vdW-DF run on ReSTe (P63mc) finished: unit cell volume = 139.9 Å³, number of atoms in the cell = 6
MS0 run on KGeO6I (P312) finished: unit cell volume = 133.8 Å³, number of atoms in the cell = 9
r²SCAN run on NbAu3Zn2 (P4/mmm) finished: unit cell volume = 97.66 Å³, number of atoms in the cell = 6
r²SCAN run on Y2MgHfSb2 (P-4m2) finished: unit cell volume = 149.7 Å³, number of formula units Z = 1
PET-OMat-S+D3(BJ) (machine-learned potential) run on AgS2TaO7 (Cmcm) finished: unit cell volume = 612.5 Å³, number of formula units Z = 4
r²SCAN run on ZrMn6Ge6 (P6/mmm) finished: unit cell volume = 183.8 Å³, number of formula units Z = 1, volume per atom = 14.14 Å³
r²SCAN run on ZrWSi (Pnma) finished: unit cell volume = 201.8 Å³, number of formula units Z = 4
r²SCAN+rVV10 run on SnIrS4 (P-1) finished: unit cell volume = 250.2 Å³, number of formula units Z = 2, volume per atom = 20.85 Å³
PBEsol run on cubic LiI finished: unit cell volume (Z = 4) = 205.6 Å³, volume per atom = 25.70 Å³
HSE06 run on K2LiIrH6 (P-3m1) finished: unit cell volume (Z = 1) = 142.1 Å³
r²SCAN run on Hf2Ir5Be2In (P4/mbm) finished: unit cell volume = 290.8 Å³, number of atoms in the cell = 20, volume per atom = 14.54 Å³
TM run on W6GeSi2 (P-62m) finished: unit cell volume = 133.1 Å³, number of formula units Z = 1, volume per atom = 14.79 Å³
PET-OMAD-S (machine-learned potential) run on MgCdZn3Te5 (Cm) finished: unit cell volume = 603.9 Å³, number of formula units Z = 2
PBE run on CoNi3GeSi3 (Pm) finished: unit cell volume (Z = 1) = 99.60 Å³
TPSS run on Ba2OsAlO6 (Fm-3m) (remark: not the ground state) finished: unit cell volume (Z = 4) = 499.3 Å³
MACE-MPA-0 (machine-learned potential) run on Mn2SnMoO7 (Cm) (remark: doubtful: it relaxed to a cell whose proportions differ from the given one's by over 8%) finished: unit cell volume = 328.3 Å³, number of formula units Z = 2
vdW-DF-C09 run on Li3Sb (Fm-3m) finished: unit cell volume = 280.9 Å³, number of formula units Z = 4
PBEsol run on TaW4Mo3 (Cmmm) finished: unit cell volume (16 atoms) = 252.8 Å³
r²SCAN run on Th3HfO8 (Cmmm) finished: unit cell volume (24 atoms) = 328.1 Å³
r²SCAN run on Co3Rh (C2/m) finished: unit cell volume (16 atoms) = 189.6 Å³
PET-OMat-S (machine-learned potential) run on BaGa2Te4 (Cccm) finished: unit cell volume (Z = 4) = 1033 Å³
PBEsol run on LaRhGa (P-62m) finished: unit cell volume = 180.5 Å³, number of atoms in the cell = 9
PBEsol run on Fe2Co (Fd-3m) finished: unit cell volume (24 atoms) = 264.5 Å³
r²SCAN run on Sc5ZrN6 (C2/m) finished: unit cell volume = 275.0 Å³, number of formula units Z = 2